Calculated properties

Crystal, Space group, System, Method, Result
K2TaI2Br4, "P-1, #2", -, r2SCAN+rVV10, electric field gradient (EFG) Vzz at potassium nuclei -0.28 ×10²¹ V/m²; (Vxx − Vyy)/Vzz at the K site 0.92; magnitude of CQ(K) 0.415 MHz; highest zero-field quadrupole resonance frequency of the K nuclei 0.235 MHz; electric field gradient (EFG) Vzz at tantalum nuclei 19.3 ×10²¹ V/m²; (Vxx − Vyy)/Vzz at the Ta site 0.61
intermetallic Mg2PtAu4, "I4/mmm, #139", -, r2SCAN meta-GGA, free-carrier plasma energy without interband screening 3.79 eV; lowest of the three principal unscreened plasma energies 2.35 eV; LSPR quality factor −ε′/ε″ (λ = 633 nm) 0.55; solar absorptance αs (opaque) 35 %; T_vis of a 10 nm film 25 %; hyperbolic bandwidth 0.00 eV
intermetallic La3Ga2Sn3, "Cmcm, #63", -, r2SCAN meta-GGA, free-carrier plasma energy without interband screening 2.74 eV; lowest of the three principal unscreened plasma energies 2.63 eV; lowest-energy plasmon 12.88 eV; solar absorptance αs (opaque) 46 %; T_vis of a 10 nm film 21 %; hyperbolic bandwidth 0.00 eV
MgSnTeO6, "P321, #150", electron transport, HSE06 + spin-orbit coupling, thermopower S with 1e+18 carriers/cm³ at 600 K -444 μV/K; thermopower S with 1e+19 carriers/cm³ at 600 K -251 μV/K; thermopower S with 1e+20 carriers/cm³ at 600 K -92 μV/K
copper gallium aluminum selenide (Cu2GaAlSe4), "I-4, #82", -, r2SCAN meta-GGA, ΔHf -0.66 eV per atom
CsEr6CI12, R-3, -, r2SCAN+rVV10 shifted to the HSE06 gap, n⊥c (λ = 589 nm) 2.75; refractive index along the c axis at 589 nm 2.66
intermetallic LiMg3La2Pd4, "C222, #21", -, PET-MAD-S 1.6 (machine-learned potential), compression modulus 69 GPa
TiRh2Zn, Fm-3m, -, r2SCAN meta-GGA, average Bader charge of Ti 1.55 e; average Bader charge of Rh -0.92 e; average Bader charge of Zn 0.28 e